DFT results

Ti5Rh6Zn intermetallic (space group Immm); r²SCAN; distance between the nearest titanium and rhodium atoms 2.62 Å; distance between the nearest rhodium and zinc atoms 2.68 Å